Hf₄CuAg (P4/mmm) | r²SCAN (remark: metallic, and in good metals electrons carry most of the heat) | electronic thermal conductivity by Wiedemann Franz at 300 K 18 W/(m K) | bulk over shear modulus 2.13 | longitudinal sound speed 3.97 km/s | transverse sound speed 2.14 km/s | mean sound speed 2.38 km/s | Debye temperature 264 K | minimum lattice thermal conductivity 0.63 W/(m K)